Calculated properties

Q: What does r2SCAN with HSE06 band edges give for N_i in Ga27As26N (P1) (optimal growth conditions for forming the defect)?
A: The formation energy with Fermi level at valence band top (charge +1) is 2.65 eV, the formation energy with Fermi level at valence band top (charge 0) is 2.81 eV and the formation energy with Fermi level at valence band top (charge -1) is 3.57 eV.

Task: estimate the r2SCAN result for SbSO (I4/mmm) (uniaxial [110] strain of +2%) (remark: without LO-TO splitting).
Answer: highest zone-center phonon frequency 521 cm⁻¹

Q: What does r2SCAN give for ScNi2Ge (Pnma)?
A: The net magnetic moment is 0.00 μB per atom.

Q: What does r2SCAN+rVV10 give for MgGa2Te2Se2 (P1)?
A: The energy above hull is 37 meV/atom, the cohesive energy is 3.35 eV/atom, the density is 4.80 g/cm³ and the formation energy with spin-orbit coupling is -0.730 eV/atom.